formula, symmetry, system, method, change of net moment [μB]
triclinic SrCo2P2O8, P-1, "neutral oxygen vacancy, under O-rich conditions, 2i site with fractional coordinates 0.07, 0.23, 0.48", r²SCAN+U, 0.0